DFT results

r2SCAN+rVV10 gives KTi3Bi5 in P6/mmm a reflectance at 450 nm of 41 %, a reflectance at 550 nm of 44 %, a reflectance at 633 nm of 34 % and a reflectance at 650 nm of 35 %.
r2SCAN predicts that tetragonal Pd-Au-Sn compound Pd9AuSn2 in P4/mmm has a reflectance at 450 nm of 58 %, a reflectance at 550 nm of 60 %, a reflectance at 633 nm of 64 % and a reflectance at 650 nm of 64 %.
r2SCAN predicts that ZnPt2RhO6 in Cmmm has a reflectance at 450 nm of 37 %, a reflectance at 550 nm of 29 %, a reflectance at 633 nm of 32 % and a reflectance at 650 nm of 31 %.
r2SCAN predicts that tetragonal Cu2Zr2GeSiP2 in P-4m2 has a reflectance at 450 nm of 46 %, a reflectance at 550 nm of 48 %, a reflectance at 633 nm of 49 % and a reflectance at 650 nm of 49 %.